| formula | symmetry | system | theory | result |
|---|---|---|---|---|
| V2OF5 | Pc | - | r²SCAN+U | volume per atom 12 Å^3/atom |
| Hf5Ti2C7 | C2/m | P substituting for C (site 2 of 4), 1 in 21 | r²SCAN | a-axis lattice constant 5.631 angstrom; cell length b 3.250 angstrom; lattice parameter c 18.59 angstrom; mean dopant-site bond length (CN = 6) 2.457 angstrom; lattice volume change on a per-atom basis 2.079 % |
| Na4O6SbSc | C2 | - | r²SCAN | constant-volume specific heat capacity at 298 K 0.673 J/g·K |
| Ca3Al2O6 | I4/mmm | - | Boltzmann equation in the hybrid HSE06 | relative weight of the Wigner coherence term in κ_lat at 300 K (BTE with the HSE06 hybrid functional) 12.33 %; anisotropy factor κ_lat(max)/κ_lat(min) at T = 300 K from the BTE with the HSE06 hybrid functional 1.83; min. principal κL (300 K, BTE, HSE06) 4.30 W/(m·K); mode-averaged phonon linewidth normalized by frequency at 300 K with the HSE06 hybrid functional 2.8 %; average lattice thermal conductivity at 300 K from the Boltzmann transport equation (HSE06) 6.69 W/(m·K) |
| Li3Sc(BO3)2 | P21/c | - | r²SCAN | constant-volume specific heat capacity at 298 K 1.04 J/g·K |
| BeTe4Zn3 | I-42m | (001) biaxial strain, ε = -2% | r²SCAN | lattice strain Δd/d0 of the (001) planes 1.993 % |
| Ni3V2 | Cmcm | - | PBEsol+DMFT | largest long-lived d-shell local moment in the paramagnetic state 0.561 μB; maximum instantaneous local moment of a d shell 1.979 μB; quasiparticle mass enhancement 1/Z 1.602 |
| CuAgSb2S4 | Pmn21 | - | GGA-PBEsol | E_form -0.2 eV/atom |
| MgSeO4 (magnesium selenate) | Cmcm | H_i center, chemical potentials set by the host's decomposition products | r²SCAN with HSE06 band edges | defect formation energy ΔHD,q (q = +1, EF = EV) -1.44 eV; defect formation energy ΔHD,q (q = 0, EF = EV) 2.15 eV; defect formation energy ΔHD,q (q = -1, EF = EV) 6.05 eV |
| CNb2S2 | R-3m | - | r²SCAN+rVV10 | number of 4d electrons per niobium atom in filled states 3.9; number of 2p electrons per carbon atom in filled states 3.2; carbon 2p band centre (filled states only, Fermi level at zero) -4.59 eV; number of 3p electrons per sulfur atom in filled states 4.4; sulfur 3p band centre (filled states only, Fermi level at zero) -3.41 eV |
| CoCr2Ir | P4/mmm | - | r²SCAN | Vzz at the Cr nucleus 1.72 ×10²¹ V/m²; quadrupole asymmetry parameter for chromium 0.87; size of the Cr NMR quadrupolar coupling CQ 6.24 MHz; highest Cr NQR frequency 3.50 MHz; Vzz at the Co nucleus 4.37 ×10²¹ V/m² |
| Cu2NpRa2S5 | C2/m | - | r²SCAN | ⟨q_Bader⟩(Ra) 1.52 e; ⟨q_Bader⟩(Cu) 0.47 e; ⟨q_Bader⟩(Np) 1.97 e; ⟨q_Bader⟩(S) -1.19 e |
| GaO9V3 | C2/c | - | r²SCAN+U | bulk modulus B0 44 GPa |
| Ni2Si2Zr | P4/nmm | (100) surface plane, film thickness 5.7 Å | GGA-PBEsol | mean density of states in a window of roughly ±0.2 eV centred on EF 0.615 states/eV per atom |
| Al5NbTi2 | Pmmm | - | MACE-MPA-0 (machine-learned potential) | lowest optical phonon frequency at Γ (imaginary shown as negative) 147.2 cm^-1 |
| Cl3HI4K8 | R-3m | - | r²SCAN+rVV10 | number of 3p electrons per potassium atom in filled states 6.0; K 3p-band center vs. VBM (occupied states) -12.96 eV; number of 1s electrons per hydrogen atom in filled states 1.6; H 1s-band center vs. VBM (occupied states) -0.06 eV; number of 5p electrons per iodine atom in filled states 5.7; I 5p-band center vs. VBM (occupied states) -1.27 eV |
| Ga5HfIr6 | Immm | - | r²SCAN | E_form -0.6 eV/atom |
| GaAs (gallium arsenide) | - | N_As-C_As pair | r²SCAN | minimum energy found with respect to the nearest pair for charge -1 and defect–defect distance 5.67 Å -0.17 eV |
| GePt3Si4 | R3 | - | r²SCAN | calculated density 9.417 g/cc; mean distance to the closest neighbouring atom 2.387 angstrom; a-axis lattice constant 8.341 angstrom; lattice parameter c 6.763 angstrom; Pt-site bond length averaged over the 4 nearest neighbours 2.411 angstrom |
| junction between Al0.5625Ga0.4375As0.625Sb0.375 and AlAs0.1875Sb0.8125, (001) orientation, at the in-plane lattice constant of InP | - | - | HSE06 with spin–orbit coupling | band offset CBM(AlAs0.1875Sb0.8125) − CBM(Al0.5625Ga0.4375As0.625Sb0.375) -0.059 eV; band offset VBM(Al0.5625Ga0.4375As0.625Sb0.375) − VBM(AlAs0.1875Sb0.8125) -0.174 eV; theoretical energy gap of Al0.5625Ga0.4375As0.625Sb0.375 1.431 eV; theoretical energy gap of AlAs0.1875Sb0.8125 1.197 eV |
| CaHP | P2_1/m | - | r²SCAN shifted to the HSE06 gap | theoretical absorption onset energy minus bandgap 1.36 eV; optical absorption edge at 10 μm⁻¹ (direct transitions only) 2.81 eV; absorption coefficient at 589 nm from direct transitions 0.22 per μm; photovoltaic efficiency limit of a 0.5 μm film from direct optical transitions 7.3 % |
| AsAu2P2 | C2/m | - | HSE06 with spin–orbit coupling | intrinsic conductivity per relaxation time σ/τ at 300 K along the least conductive axis 0.38 ×10¹⁸ per Ω m s; intrinsic conductivity per relaxation time σ/τ at 600 K along the least conductive axis 1.1 ×10¹⁸ per Ω m s; intrinsic conductivity per relaxation time σ/τ at 900 K along the least conductive axis 2.0 ×10¹⁸ per Ω m s |
| AuBa4Zn2 | Cmcm | - | r²SCAN | number of 5p electrons per barium atom in filled states 6.0; barium 5p band centre (filled states only, Fermi level at zero) -14.54 eV; number of 5d electrons per gold atom in filled states 9.9; gold 5d band centre (filled states only, Fermi level at zero) -4.57 eV; number of 3d electrons per zinc atom in filled states 10; zinc 3d band centre (filled states only, Fermi level at zero) -7.37 eV |
| MnRuW2 | Fm-3m | - | HSE | mean density of states in a window of roughly ±0.2 eV centred on EF 0.707 states/eV per atom; spin polarisation of the electronic states near the Fermi level 14.60 %; highest spin moment of any atom 3.454 μB |